Computed values

[r2SCAN+U] Cd₂NiO₄ (space group C2/m): shear modulus = 37 GPa, Young's modulus = 102 GPa
[r2SCAN+rVV10] La₃CSb (space group P6₃/mmc): nearest neighbours (La–C) = 2.55 Å, nearest neighbours (La–Sb) = 3.54 Å
[DFT-PBEsol] Sc₃HfAg₄ (space group I4/mmm), I4/mmm order with 42% unlike pairs: volume = 19.3 Å³/atom
[DFT (r2SCAN)] VCrCo2Si2 (space group P21/m): largest atomic moment = 2.73 μB, magnetisation = 0.00 T, size of the spin polarisation at Fermi level = 0.00 %
[DFT (r2SCAN)] Ti3VC4 (space group Cmmm): resistivity at 300 K (a) = 26 μΩ cm, resistivity at 300 K (b) = 21 μΩ cm, resistivity at 300 K (c) = 27 μΩ cm
[r2SCAN with spin–orbit coupling] orthorhombic molybdenum trioxide, positive charge carriers (holes): Seebeck coefficient at 900 K (doping 1e+18 per cm³) = 786 μV/K, Seebeck coefficient at 900 K (doping 1e+19 per cm³) = 588 μV/K, Seebeck coefficient at 900 K (doping 1e+20 per cm³) = 390 μV/K, Seebeck coefficient at 900 K (doping 1e+21 per cm³) = 197 μV/K
[DFT (r2SCAN)] LaAu₆Al₄ (space group P6̄m2): electrons per atom (filled shells, Al 3p) = 2.4, band centre from the Fermi level (filled shells, Al 3p) = -3.98 eV
[r2SCAN+rVV10] SrHfO₃ (010) deposited on PdSe₂ (001): work of separation = 0.635 J/m², shortest distance across = 2.93 Å, interface dipole = 0.304 eV
[DFT (r2SCAN)] Sm2SCl4 (space group C2/c): bulk modulus = 53 GPa
[r2SCAN+rVV10 with HSE06 band edges] film of SrMg₂As₂ (0001) on AlInP₂ (100) [zincblende (110)], coincidence cell 2: valence offset (film less substrate) = 0.228 eV, conduction offset (film less substrate) = -0.101 eV
[DFT (r2SCAN)] Rb4IrO5 (space group I4): mean Bader basin volume (Rb) = 25.8 Å³, mean Bader basin volume (Ir) = 14.0 Å³, mean Bader basin volume (O) = 16.4 Å³
[hybrid DFT (HSE06)] Ag2Si2O5 (space group Pbcn): electronic permittivity = 3.00, refractive index = 1.73, birefringence = 0.085, reflectance below the gap = 0.072, electronic polarisability = 12.1 Å³ per formula unit
[r2SCAN+U] LiFeAlF₆ (space group P4₂nm): field gradient Vzz (Al) = 0.56 ×10²¹ V/m², field gradient's asymmetry (Al) = 0.63, quadrupole coupling size (Al) = 1.98 MHz, highest NQR line (Al) = 0.556 MHz
[DFT (r2SCAN)] Y₄Ni₃Pd (space group Pm): absorption of a small sphere in water (400 to 700 nm) = 18 μm²/μm³, absorption of a small sphere in water (700 to 1350 nm) = 5.3 μm²/μm³
[DFT (r2SCAN)] MgCd4Te5 (space group I-4m2): powder d = 41.3 pm/V, largest d with pump and harmonic polarised alike = 56.4 pm/V, Miller ratio = 0.207 pm/V
[DFT (r2SCAN)] Hf₂SnB (space group P6₃/mmc): formation energy = -0.64 eV/atom